Simulation summary

r2SCAN with HSE06 band edges run on Sr2InTaO6 [I4/m], substitutional Li on the Sr site (remark: The perfect crystal gains by a distortion that a defect or a carrier set off in another calculation, so it is probably unstable at 0 K, and these numbers are for the undistorted form) finished: zero phonon line (electron capture at charge 0) = 4.86 eV, relaxation energy (electron capture at charge 0) = 1.25 eV, mean phonon energy (electron capture at charge 0) = 51 meV, lower bound on the Huang Rhys factor (electron capture at charge 0) = 24.5, classical barrier to nonradiative capture (electron capture at charge 0) = 2.61 eV, emission peak if radiative (electron capture at charge 0) = 3.61 eV
HSE06 run on C7H4FeN2O6 [Pna2_1] finished: theoretical least direct gap = 1.82 eV
the Boltzmann equation for a metal (on r2SCAN's electron-phonon coupling, with PBEsol's spin-orbit correction) run on Ti2SnC MAX phase, spin-orbit: if heavy finished: phonon-limited resistivity at 300 K = 14.30 μΩ cm, phonon-limited resistivity at 300 K along the best direction in r2SCAN, with any correction for spin-orbit coupling = 11.33 μΩ cm, ratio of the highest to the lowest resistivity by direction in r2SCAN, with any correction for spin-orbit coupling = 2.66, mean free path of electrons at 300 K in r2SCAN, with any correction for spin-orbit coupling = 9.8 nm, Drude lifetime of the electrons at 300 K in r2SCAN, with any correction for spin-orbit coupling = 16.3 fs, resistivity at 300 K of a square wire 8 nm wide in r2SCAN, with any correction for spin-orbit coupling = 20.7 μΩ cm
TASK run on In3GaO6 [R-3] finished: theoretical excess of the least direct gap over the band gap in TASK = 0.09 eV
r2SCAN run on MgHg2BeO4 [I-42m] finished: theoretical band gap = 0.20 eV
r2SCAN and r2SCAN+rVV10 run on YInS3 [Ama2] (remark: signs depend on the cell's orientation) finished: Pockels coefficient (r33) = 4.28 pm/V, Pockels coefficient (r23) = -3.29 pm/V, Pockels coefficient (r51) = -1.83 pm/V, Pockels coefficient (r13) = -1.74 pm/V, Pockels coefficient (r42) = -1.11 pm/V
r2SCAN run on AgInS2 [R-3m] finished: static dielectric constant = 24.7
r2SCAN run on Na2GeS3 [P2_1/c] finished: bulk modulus = 21 GPa
optB88-vdW run on TiNbGe2Si2 [C2], -2.4% uniaxial strain along [010] finished: density of states within about 0.2 eV of the Fermi level = 0.326 states/eV per atom, energy relative to the unstrained cell = 6.387 meV/atom, uniaxial stress, positive in tension = -5.706 GPa
r2SCAN run on Fe3InGe2 [P6/mmm] finished: electrons per atom (filled shells, Fe 3d) = 6.8, band centre from the Fermi level (filled shells, Fe 3d) = -2.69 eV, electrons per atom (filled shells, In 5s) = 1.4, band centre from the Fermi level (filled shells, In 5s) = -5.98 eV, electrons per atom (filled shells, In 5p) = 2.1, band centre from the Fermi level (filled shells, In 5p) = -3.31 eV
r2SCAN+D4 run on Ga4Al2P3As3 [P-4m2], +4.5% uniaxial strain along [100] finished: lowest optical phonon at the zone centre (negative if imaginary) = 62.28 cm⁻¹
r2SCAN+rVV10 run on Ba2SrZn2Ge2 [R-3m] finished: states at the Fermi level = 0.41 per eV per atom
r2SCAN+rVV10 run on Ba8RhPt3 [R-3m] finished: nearest neighbours (Ba–Rh) = 3.05 Å, nearest neighbours (Ba–Pt) = 3.10 Å
r2SCAN+rVV10 run on Tl3OsCl7 [Cm] finished: energy above hull = 86 meV/atom, cohesive energy = 3.22 eV/atom, density = 5.56 g/cm³, formation energy with spin-orbit coupling = -0.920 eV/atom
r2SCAN run on La2Pd2Pt4Si [I4/mmm] finished: mean Bader charge (La) = 1.68 e, mean Bader charge (Pd) = -0.45 e, mean Bader charge (Pt) = -0.98 e, mean Bader charge (Si) = 1.44 e
r2SCAN+rVV10 run on P4/mmm NbIr(101) on Fm-3m TiN(100) finished: work of separation = 3.12 J/m², shortest distance across = 2.17 Å, contact potential = 1.48 eV
r2SCAN run on Bi2Cu5B4O14 [P-1] finished: magnetisation = 0.039 T
HSE06 run on TaVO4 [I4_1md] finished: theoretical least direct gap = 2.85 eV, theoretical band gap with spin-orbit coupling = 2.81 eV
r2SCAN run on Pd6ZnAl [P4/mmm] finished: absorption of a small sphere in water (400 to 700 nm) = 15 μm²/μm³, absorption of a small sphere in water (700 to 1350 nm) = 5.5 μm²/μm³
r2SCAN run on Nd2WC2 [P4_2/mnm] finished: mean Bader basin volume (Nd) = 20.4 Å³, mean Bader basin volume (W) = 18.4 Å³, mean Bader basin volume (C) = 14.4 Å³
r2SCAN shifted to the HSE06 gap run on Ba10CuZn4W5O30 [C2/m] finished: refractive index at long wavelengths = 2.04, electronic permittivity = 4.15, refractive index at 589 nm = 2.07, birefringence at long wavelengths = 0.028, birefringence at 589 nm = 0.034, Abbe number = 40
r2SCAN run on CsIrPoO6 [Imma] finished: states at the Fermi level = 0.22 per eV per atom
r2SCAN run on NaLiSb2S4 [C2] finished: quadrupole coupling size (Li) = 0.046 MHz, highest NQR line (Li) = 0.026 MHz
r2SCAN with spin–orbit coupling run on tetragonal KN3, conduction-band electrons finished: Seebeck coefficient at 300 K (doping 1e+18 per cm³) = -526 μV/K, Seebeck coefficient at 300 K (doping 1e+19 per cm³) = -330 μV/K, Seebeck coefficient at 300 K (doping 1e+20 per cm³) = -152 μV/K, Seebeck coefficient at 300 K (doping 1e+21 per cm³) = -65 μV/K